Formula	Symmetry	Functional	Result
KNi3(PO4)(P2O7)	P21/c	r²SCAN+U	hole mass along the b-axis 9.6 m0; m<sub>h</sub>* (⊥ bc plane) 28 m0
Sc<sub>5</sub>Si<sub>6</sub>	#65	r²SCAN with the coupling to phonons	r2SCAN electronic specific heat coefficient γ, including any spin-orbit correction 11.58 mJ/(mol K²)
ScTa<sub>2</sub>C<sub>2</sub>	#15	r²SCAN	average volume per atom 13.6 Å^3/atom
Zn<sub>4</sub>VPN<sub>6</sub>	#8	HSE06	lowest optical-branch frequency at the BZ center (negative for an imaginary mode) 124.3 cm^-1